| Compound | Space group | Theory | Mean atomic volume [Å3/atom] |
|---|---|---|---|
| Ba2YTaO6 (barium yttrium tantalum oxide) | I4/m | SCAN+rVV10 | 14.9 |